- ScTiSb (P4/nmm): r2SCAN 3d-projected electron count per Sc site in the occupied bands 2.0, EF-referenced center of mass of the occupied Sc 3d partial DOS -1.76 eV, 3d-projected electron count per Ti site in the occupied bands 3.0, EF-referenced center of mass of the occupied Ti 3d partial DOS -1.46 eV, 5s-projected electron count per Sb site in the occupied bands 1.5, EF-referenced center of mass of the occupied Sb 5s partial DOS -10.33 eV
- wurtzite cobaltous oxide (P6_3mc): r2SCAN+U 3d-projected electron count per Co site in the occupied bands 7.2, VBM-referenced center of mass of the occupied Co 3d partial DOS -2.99 eV, 2p-projected electron count per O site in the occupied bands 5.3, VBM-referenced center of mass of the occupied O 2p partial DOS -3.99 eV
- AuIr3La2Si4 (P-4m2): r2SCAN 5d-projected electron count per La site in the occupied bands 2.3, EF-referenced center of mass of the occupied La 5d partial DOS -2.92 eV, 4f-projected electron count per La site in the occupied bands 0.2, EF-referenced center of mass of the occupied La 4f partial DOS -2.13 eV, 5d-projected electron count per Ir site in the occupied bands 8.1, EF-referenced center of mass of the occupied Ir 5d partial DOS -3.05 eV
- Li4P2Sr (R-3m): r2SCAN 3p-projected electron count per P site in the occupied bands 4.9, VBM-referenced center of mass of the occupied P 3p partial DOS -1.48 eV
- FeRh2Ta (P4/mmm): r2SCAN 5d-projected electron count per Ta site in the occupied bands 3.8, EF-referenced center of mass of the occupied Ta 5d partial DOS -3.31 eV, 3d-projected electron count per Fe site in the occupied bands 6.6, EF-referenced center of mass of the occupied Fe 3d partial DOS -2.82 eV, 4d-projected electron count per Rh site in the occupied bands 8.3, EF-referenced center of mass of the occupied Rh 4d partial DOS -3.11 eV
- Br4Cl3Nb3Se (P3m1): r2SCAN+rVV10 4d-projected electron count per Nb site in the occupied bands 4.0, VBM-referenced center of mass of the occupied Nb 4d partial DOS -2.60 eV, 4p-projected electron count per Se site in the occupied bands 4.2, VBM-referenced center of mass of the occupied Se 4p partial DOS -2.68 eV, 4p-projected electron count per Br site in the occupied bands 5.3, VBM-referenced center of mass of the occupied Br 4p partial DOS -3.21 eV
- LaPt2GaSi (P4/nmm): r2SCAN 5d-projected electron count per La site in the occupied bands 2.1, EF-referenced center of mass of the occupied La 5d partial DOS -2.86 eV, 4f-projected electron count per La site in the occupied bands 0.2, EF-referenced center of mass of the occupied La 4f partial DOS -2.15 eV, 5d-projected electron count per Pt site in the occupied bands 8.9, EF-referenced center of mass of the occupied Pt 5d partial DOS -3.92 eV
- C14H28Al4B2Br14N4 (P-1): r2SCAN+rVV10 2p-projected electron count per N site in the occupied bands 2.9, VBM-referenced center of mass of the occupied N 2p partial DOS -5.69 eV, 1s-projected electron count per H site in the occupied bands 0.7, VBM-referenced center of mass of the occupied H 1s partial DOS -4.86 eV, 3p-projected electron count per Al site in the occupied bands 1.0, VBM-referenced center of mass of the occupied Al 3p partial DOS -2.95 eV